monoclinic Cl4 Mn1 Ni1 in P2/m; r²SCAN+U+rVV10; main component Vzz of the EFG tensor at Ni: -0.27 ×10²¹ V/m²; EFG asymmetry (Ni): 0.58; Ni NQCC (absolute value): 1.07 MHz; highest nuclear quadrupole resonance frequency of nickel: 0.565 MHz; main component Vzz of the EFG tensor at Mn: -0.94 ×10²¹ V/m²; EFG asymmetry (Mn): 0.99
rhombohedral Bi3 K3 Mn1 Se8 in R-3m; r²SCAN+rVV10; main component Vzz of the EFG tensor at K: -1.99 ×10²¹ V/m²; EFG asymmetry (K): 0.40; K NQCC (absolute value): 2.91 MHz; highest nuclear quadrupole resonance frequency of potassium: 1.49 MHz; main component Vzz of the EFG tensor at Bi: 4.75 ×10²¹ V/m²; EFG asymmetry (Bi): 0.23
tetragonal Mg2 S4 Zr1 in P4_122; r2SCAN; main component Vzz of the EFG tensor at Zr: -0.71 ×10²¹ V/m²; EFG asymmetry (Zr): 0.63; Zr NQCC (absolute value): 3.02 MHz; highest nuclear quadrupole resonance frequency of zirconium: 0.848 MHz
rhombohedral Ca3 Pt8 Sb1 in R3m; r2SCAN; main component Vzz of the EFG tensor at Sb: 1.06 ×10²¹ V/m²; EFG asymmetry (Sb): 0.00; Sb NQCC (absolute value): 14.0 MHz; highest nuclear quadrupole resonance frequency of antimony: 4.19 MHz
tetragonal Al1 In4 Mg3 Sr2 in P-4m2; r2SCAN; main component Vzz of the EFG tensor at Sr: 2.25 ×10²¹ V/m²; EFG asymmetry (Sr): 0.76; Sr NQCC (absolute value): 16.6 MHz; highest nuclear quadrupole resonance frequency of strontium: 2.63 MHz; main component Vzz of the EFG tensor at Al: -0.31 ×10²¹ V/m²; EFG asymmetry (Al): 0.00
monoclinic Al1 Na3 S3 in P2_1/c; r2SCAN; main component Vzz of the EFG tensor at Al: 1.66 ×10²¹ V/m²; EFG asymmetry (Al): 0.52; Al NQCC (absolute value): 5.87 MHz; highest nuclear quadrupole resonance frequency of aluminum: 1.68 MHz
tetragonal Ca1 Cu2 Ge1 Si1 in I4mm; r2SCAN; main component Vzz of the EFG tensor at Ca: 0.44 ×10²¹ V/m²; EFG asymmetry (Ca): 0.00; Ca NQCC (absolute value): 0.439 MHz; highest nuclear quadrupole resonance frequency of calcium: 0.094 MHz; main component Vzz of the EFG tensor at Cu: 0.10 ×10²¹ V/m²; EFG asymmetry (Cu): 0.16
orthorhombic Ba1 Cl1 F2 Li1 in Cmcm; r2SCAN; main component Vzz of the EFG tensor at Li: -0.39 ×10²¹ V/m²; EFG asymmetry (Li): 0.10; Li NQCC (absolute value): 0.378 MHz; highest nuclear quadrupole resonance frequency of lithium: 0.189 MHz; main component Vzz of the EFG tensor at Ba: 7.37 ×10²¹ V/m²; EFG asymmetry (Ba): 0.29
triclinic C22H20CdN6O10 in P-1; r²SCAN+rVV10; main component Vzz of the EFG tensor at Cd: -13.3 ×10²¹ V/m²; EFG asymmetry (Cd): 0.64
rhombohedral Ca2 La4 O18 Ti5 in R-3m; r2SCAN; main component Vzz of the EFG tensor at Ca: -0.30 ×10²¹ V/m²; EFG asymmetry (Ca): 0.00; Ca NQCC (absolute value): 0.291 MHz; highest nuclear quadrupole resonance frequency of calcium: 0.062 MHz
orthorhombic RbCmSiS4 in Pnma; r²SCAN+rVV10; main component Vzz of the EFG tensor at Rb: 3.02 ×10²¹ V/m²; EFG asymmetry (Rb): 0.20; Rb NQCC (absolute value): 9.76 MHz; highest nuclear quadrupole resonance frequency of rubidium: 4.91 MHz; main component Vzz of the EFG tensor at Si: -1.11 ×10²¹ V/m²; EFG asymmetry (Si): 0.17
C14H10BrN3 in Cc; r²SCAN+rVV10; main component Vzz of the EFG tensor at Br: 73.6 ×10²¹ V/m²; EFG asymmetry (Br): 0.06; Br NQCC (absolute value): 549 MHz; highest nuclear quadrupole resonance frequency of bromine: 275 MHz
tetragonal Pt7 Sc1 Si2 in I4/mmm; r2SCAN; main component Vzz of the EFG tensor at Sc: -0.22 ×10²¹ V/m²; EFG asymmetry (Sc): 0.00; Sc NQCC (absolute value): 1.16 MHz; highest nuclear quadrupole resonance frequency of scandium: 0.248 MHz; EFG asymmetry (Si): 0.00
orthorhombic tin diselenide (SnSe2) in Ibam; r²SCAN+rVV10; main component Vzz of the EFG tensor at Sn: 3.94 ×10²¹ V/m²; EFG asymmetry (Sn): 0.86; main component Vzz of the EFG tensor at Se: -38.3 ×10²¹ V/m²; EFG asymmetry (Se): 0.34
monoclinic Bi1 Hg1 K1 Se3 in P2_1/m; r²SCAN+rVV10; main component Vzz of the EFG tensor at K: -0.33 ×10²¹ V/m²; EFG asymmetry (K): 0.78; K NQCC (absolute value): 0.480 MHz; highest nuclear quadrupole resonance frequency of potassium: 0.263 MHz; main component Vzz of the EFG tensor at Bi: -16.9 ×10²¹ V/m²; EFG asymmetry (Bi): 0.03
triclinic C6H7NO6S2 in P-1; r²SCAN+rVV10; main component Vzz of the EFG tensor at N: -10.9 ×10²¹ V/m²; EFG asymmetry (N): 0.54; N NQCC (absolute value): 5.37 MHz; highest nuclear quadrupole resonance frequency of nitrogen: 4.75 MHz